Formula; Space group; Theory; Result
antifluorite Rb2Se; Fm-3m; PET-MAD-S 1.6 (machine-learned potential); "unit cell volume 518.8 Å³; number of atoms in the cell 12"
Li5Co2MnO8; P1; r2SCAN+U; "volume of the conventional unit cell (Z = 1) 128.5 Å³; volume per atom 8.030 Å³"
mullite-type Bi2Fe4O9; -; B3LYP; "unit-cell volume (Z = 2) 424.5 Å³; volume per atom 14.15 Å³"
SrYPb4; I-4m2; DFT (r2SCAN); "cell volume V 400.5 Å³; number of formula units Z 2"
C5H8N2O; P-1; r2SCAN+rVV10; "unit cell volume 273.6 Å³; number of formula units Z 2; volume per atom 8.550 Å³"
ordered Ta0.25Nb0.75P; C2; PET-MAD-S 1.6 (machine-learned potential); "volume of the conventional unit cell 254.7 Å³; number of atoms in the cell 16"
TaCoAs; Pnma; DFT (r2SCAN); "cell volume 165.4 Å³; number of atoms in the cell 12"
Fe3MgSn2; P6/mmm; optPBE-vdW; volume of the conventional unit cell (6 atoms) 107.3 Å³